Calculated properties

With r2SCAN, we obtain for Ag2Ga2Se3S (C2, No. 5) a static dielectric constant κ of 10.3.

Calculations on Ho3GaS6 (Cmc2_1, No. 36) with r2SCAN yield a static dielectric constant κ of 12.8.

Calculations on MgGeP2 (I-42d) with r2SCAN yield a static dielectric constant κ of 10.6.

With PBEsol, we obtain for bixbyite In2O3 ((111) in-plane biaxial strain of -1.5%) (remark: doubtful) a static dielectric constant κ of 11.1.

With PBEsol, we obtain for Rb3YBr6 (R-3, No. 148) (lattice parameters set to Rb3ScBr6 values) a static dielectric constant κ of 6.3.

With r2SCAN, we obtain for SrYAgS3 (C2/m, No. 12) a static dielectric constant κ of 16.8.

Calculations on LaLuSi2O7 (C2) (on the lattice of YLuSi2O7) with r2SCAN yield a static dielectric constant κ of 10.8.

With PBEsol, we obtain for CaAsSe3 (P1) (remark: doubtful) a static dielectric constant κ of 23.9.

With r2SCAN, we obtain for LiSr2SiO4F (P2_1/m, No. 11) a static dielectric constant κ of 14.8.

Calculations on Ba2CuF7 (C2/c, No. 15) with r2SCAN yield a static dielectric constant κ of 11.8.

With r2SCAN, we obtain for GaOF (P41212) a static dielectric constant κ of 7.7.

Calculations on K3AlP2 (Ibam, No. 72) with r2SCAN (remark: doubtful) yield a static dielectric constant κ of 10.1.

Calculations on Co2(OH)3Br (C2/m, No. 12) with r2SCAN+U and HSE06 yield a static dielectric constant κ of 5.9.

Calculations on SiO2 (Cc) with r2SCAN yield a static dielectric constant κ of 3.8. In experiments on SiO2 (amorphous, fused quartz), the static permittivity is 3.9 (at 1 MHz).

With HSE06, we obtain for La3YO6 (Ia-3, No. 206) a static dielectric constant κ of 16.1.

Calculations on BeMg3SeTeS2 (Cm, No. 8) (uniaxially strained by +1.6% along [010], zero transverse strain) with PBEsol yield a static dielectric constant κ of 7.9.

Calculations on Ga2BAs2Sb (Imm2, No. 44) with PBEsol (remark: doubtful) yield a static dielectric constant κ of 15.3.

Calculations on Cs2SiS3 (C2/m, No. 12) (uniaxially strained by -2.25% along [010], zero transverse strain) with r2SCAN yield a static dielectric constant κ of 6.9.

Calculations on HgCdO2 (C2/m) with r2SCAN yield a static dielectric constant κ of 8.7.

With r2SCAN+U and HSE06, we obtain for NiFeV4O12 (C2, No. 5) a static dielectric constant κ of 8.8.

With r2SCAN, we obtain for TiSnF6 (P1, No. 1) a static dielectric constant κ of 28.4.

With r2SCAN and PBEsol+U, we obtain for KPuP2S7 (P2_1/c, No. 14) a static dielectric constant κ of 8.6.

With PBEsol, we obtain for SrLaAgSeTe2 (Cmcm, No. 63) (remark: doubtful) a static dielectric constant κ of 16.9.

With PBEsol, we obtain for Ga4SnO8 (C2/m, No. 12) a static dielectric constant κ of 10.4.